First-principles data

Within r²SCAN, Ga2PbZnBa (space group Imm2, #44) is found to have a volume of the conventional unit cell of 251.1 Å³, a number of atoms in the cell of 10 and a volume per atom of 25.11 Å³. Within PET-OMat-S (machine-learned potential), AgInRbKCl6 (space group F-43m, #216) is found to have a unit cell volume (Z = 4) of 1165 Å³. Na2MnWO6 (space group Fm-3m) was studied in r²SCAN, where its unit cell volume (40 atoms) equals 427.6 Å³. TlSmMo2O8 (space group Pbcn) was studied in r²SCAN, where its unit cell volume equals 784.8 Å³ and its number of atoms in the cell equals 48. Within r²SCAN, Na5In3O4 (space group P2, #3) is found to have a conventional cell volume of 223.0 Å³ and a number of formula units Z of 1. Within r²SCAN, PtFe2Ge (space group I-4m2, #119) is found to have a unit cell volume of 108.2 Å³ and a number of formula units Z of 2. Within GGA-PBEsol, Ta2Se5 (space group Pbam, #55) is found to have a cell volume of 396.1 Å³ and a number of atoms in the cell of 14. Within PET-OMAD-S (machine-learned potential), Al2PAs (space group P3m1, #156) is found to have a unit cell volume (4 atoms) of 86.54 Å³ and a volume per atom of 21.64 Å³. CoV (space group Pm-3m, #221) was studied in GGA-PBEsol, where its cell volume V equals 23.34 Å³ and its number of formula units Z equals 1. Within r²SCAN+D3(BJ), C13H10N4S5 (space group C2, #5) is found to have a unit cell volume of 781.0 Å³ and a number of atoms in the cell of 64. LuNaSeS (space group R3m, #160) was studied in r²SCAN, where its unit cell volume (hexagonal axes, Z = 3) equals 276.5 Å³. Within r²SCAN+rVV10, tetragonal ZrOS (space group P4/nmm) is found to have a unit-cell volume (Z = 2) of 82.14 Å³ and a volume per atom of 13.69 Å³.